Simulation summary

- wolframite-type MnMoO4 (P2/c): r2SCAN with the gap of HSE06, with independent particles film k at 365 nm 1.40, 365 nm refractive index (RI) of the film 2.44
- NaCaBr2Cl (#63): DFT-HSE06 calculated E_g 5.55 eV
- PdAlCr4S8 (#119): DFT-r2SCAN formation energy relative to the convex hull 15 meV atom⁻¹, cohesive energy per atom 4.24 eV/atom, mass per unit volume 3.99 g/cm³
- SrSc2O4 (#40): rigid-ion Morse (force field) volume per atom 18.3 Å3/atom
- Ta5Mn4Rh (#123): DFT-r2SCAN spontaneous magnetization 0.062 T, spin polarisation P(E_F) -11 %
- PbTe (Pm-3m): r2SCAN+rVV10 total DOS at the Fermi energy calculated with SOC 0.78 per eV per atom
- BaGaN (#63): DFT-r2SCAN shortest Ga–N bond length 1.82 angstrom, shortest Ba–N bond length 2.70 angstrom
- Y3Zr7Pt7Au3Pb7Sn3 (#160): r2SCAN+rVV10 mass per unit volume 11.23 g/cm³, decomposition energy (negative if stable) 66 meV atom⁻¹, cohesive energy per atom 5.58 eV/atom